Within PBEsol, Sc2Hf3BP3 [P63/mcm] is found to have a formation energy per atom of -1.16 eV atom⁻¹.